DFT (r2SCAN) run on Cs2CuF4 [Cmce] finished: unit cell volume = 546.6 Å³, number of atoms in the cell = 28, volume per atom = 19.52 Å³
vdW-DF2 run on Li3NbO4 [I4/mmm] finished: volume of the conventional unit cell (Z = 2) = 155.3 Å³
DFT-PBEsol run on MgGa [P-6m2] finished: volume of the conventional unit cell = 38.42 Å³, number of formula units Z = 1
vdW-DF3-opt2 run on Ti3Mo2 [R-3m] finished: unit cell volume (hexagonal axes) = 238.5 Å³, number of atoms in the cell = 15, volume per atom = 15.90 Å³
DFT (r2SCAN) run on Ti4Mn3Cu [P4/mmm] finished: unit cell volume (Z = 1) = 110.3 Å³
DFT (r2SCAN) run on La5Ti2O12 [C2/m] finished: unit-cell volume = 576.5 Å³, number of atoms in the cell = 38
hybrid DFT (HSE06) run on RbCuO [Cmcm] finished: cell volume V (12 atoms) = 291.8 Å³
DFT-PBEsol run on Zn2CdTe3 [Cmc21] finished: unit-cell volume = 715.8 Å³, number of formula units Z = 4
r2SCAN+rVV10 run on alpha-SnSe [Pnma] finished: unit cell volume (Z = 4) = 218.9 Å³
DFT-PBE run on Cd5SeTe4 [I-4] finished: unit cell volume (20 atoms) = 707.7 Å³
r2SCAN+rVV10 run on NbMoMn3P5 [Pmn2_1] finished: cell volume = 564.8 Å³, number of formula units Z = 4
GFN1-xTB (tight binding) run on In2Ga3P5 [R3m] finished: unit-cell volume (hexagonal axes) = 711.1 Å³, number of atoms in the cell = 30
r2SCAN+rVV10 run on KCuSc2Te4 [Cmcm] finished: cell volume (32 atoms) = 898.9 Å³
hybrid DFT (HSE06) run on TlHPO3 [P21/c] finished: conventional cell volume = 390.7 Å³, number of formula units Z = 4
DFT (r2SCAN) run on YPtSb [F-43m] finished: conventional cell volume = 285.5 Å³, number of atoms in the cell = 12
HSE06+D3(BJ) run on HfPtSe2Te2 [Pm] finished: unit cell volume (Z = 1) = 143.6 Å³
MACE-MPA-0 (machine-learned potential) run on NiCuO6 [R-3] finished: cell volume V (hexagonal axes) = 234.7 Å³, number of atoms in the cell = 24
r2SCAN+rVV10 run on SbAsTe3 [R3c] finished: volume of the conventional unit cell (hexagonal axes, Z = 6) = 1098 Å³, volume per atom = 36.59 Å³
DFT (r2SCAN) run on NiPt2Sn6 [I4/mmm] finished: unit-cell volume = 392.9 Å³, number of formula units Z = 2
HSEsol run on Mg3Be8SnTe12 [P1] finished: unit cell volume = 612.2 Å³, number of formula units Z = 1
PET-OMat-S (machine-learned potential) run on KGdPdO3 [C2/m] finished: volume of the conventional unit cell (24 atoms) = 375.6 Å³
DFT-PBEsol run on sphalerite (ZnS) finished: volume of the conventional unit cell = 153.9 Å³, number of atoms in the cell = 8, volume per atom = 19.24 Å³
rigid-ion Morse (force field) run on Ba2Sr4TiO8 [I4/mmm] finished: unit cell volume (30 atoms) = 552.4 Å³, volume per atom = 18.41 Å³
DFT (r2SCAN) run on In2AlGaS4 [C2] (remark: doubtful: this method may have relaxed the cell to another structure than the given one) finished: unit cell volume = 426.7 Å³, number of atoms in the cell = 16
DFT-PBEsol run on Mg2CdSnSe4 [Fmmm] finished: unit cell volume = 1439 Å³, number of formula units Z = 8, volume per atom = 22.48 Å³
r2SCAN+U run on BaMgCrF7 [P21/c] finished: unit-cell volume (40 atoms) = 516.0 Å³
DFT (r2SCAN) run on Ta3Ru [Immm] finished: conventional cell volume (8 atoms) = 134.1 Å³, volume per atom = 16.76 Å³
DFT-PBEsol run on Nb3SnC [Cmcm] finished: conventional cell volume = 318.7 Å³, number of atoms in the cell = 20
r2SCAN+rVV10 run on Rb2Ca3Si4Te4O24 [R-3] finished: unit-cell volume (hexagonal axes) = 1481 Å³, number of atoms in the cell = 111, volume per atom = 13.34 Å³
DFT-PBE run on Pb2SnTiO6 [Fm-3m] finished: volume of the unit cell (40 atoms) = 528.3 Å³
DFT (r2SCAN) run on Ti6PtIn [Fm-3m] finished: unit cell volume = 545.9 Å³, number of atoms in the cell = 32, volume per atom = 17.06 Å³
r2SCAN+U+rVV10 run on KVAsI6 [P312] finished: unit cell volume (9 atoms) = 351.4 Å³